| Formula | Symmetry | Theory | Magnetic moment per formula unit [μB] |
|---|---|---|---|
| titanium niobium carbide TiNb5C5 | Cm, No. 8 | PBEsol | 0.00 |
| strontium gold antimonide Sr2AuSb | Fm-3m, No. 225 | r2SCAN | 0.00 |